We ran HSE06 on Au2HgGeTe4 (I-42m) and found that its D(E) averaged from about 0.2 eV below to about 0.2 eV above E_F is 0.031 states/eV per atom. When the (010) surface of Ba2PtSi (Amm2) (10.1 Å film) is calculated with r2SCAN+SOC, the D(E) averaged from about 0.2 eV below to about 0.2 eV above E_F is 0.722 states/eV per atom.